Computed values

Compound; Space group; Functional; Result
RbScS2; R-3m; PET-OMAD-S (machine-learned potential); cell volume V (hexagonal axes, Z = 3) 281.9 Å³
Mg2CdZn2S5; I-4m2; r2SCAN; "cell volume V 436.8 Å³; number of formula units Z 2; volume per atom 21.84 Å³"
MnSe; R-3m; PBEsol; "cell volume V (hexagonal axes, Z = 3) 111.6 Å³; volume per atom 18.60 Å³"
anatase TiO2; -; optB86b-vdW; "cell volume V (12 atoms) 137.4 Å³; volume per atom 11.45 Å³"
fluorite-type PtGa2; Fm-3m; PBE; "cell volume V 216.7 Å³; number of atoms in the cell 12"
Sc4MgNi; F-43m; r2SCAN; "cell volume V (96 atoms) 2073 Å³; volume per atom 21.59 Å³"
Hf3Se3S2Te; P1; HSE06+D3; cell volume V (Z = 1) 232.3 Å³
CsBr; P63/mmc; PBEsol; cell volume V (Z = 2) 184.1 Å³
NaNO2; Imm2; PET-MAD-S 1.6 (machine-learned potential); "cell volume V 104.0 Å³; number of atoms in the cell 8"
TaV2WTe8; Imm2; r²SCAN+rVV10; "cell volume V 630.9 Å³; number of atoms in the cell 24"
Hf2Al3; Fdd2; r2SCAN; "cell volume V (40 atoms) 718.0 Å³; volume per atom 17.95 Å³"
BaZnSbTe4; P21/c; r2SCAN; "cell volume V 1066 Å³; number of atoms in the cell 28"
KBi2O2F3; P4/nmm; r2SCAN; cell volume V (Z = 2) 250.4 Å³
TaNiB; Cmcm; r2SCAN; cell volume V (12 atoms) 131.8 Å³
NaInSnO4; Pnma; HSE06; "cell volume V 347.8 Å³; number of atoms in the cell 28; volume per atom 12.42 Å³"
Sc4Ag2TlAl; R-3m; BEEF-vdW; "cell volume V (hexagonal axes, 24 atoms) 510.6 Å³; volume per atom 21.28 Å³"